We ran r2SCAN+rVV10 on BiAlS3 [Ama2] and found that its single-layer ionisation potential is 6.50 eV, its electron affinity (EA) of a single layer is 3.96 eV, its layer thickness d (between outermost atomic centres) is 7.67 Å, its bulk interlayer spacing is 10.66 Å and its distance of closest approach between atoms of different layers is 3.60 Å.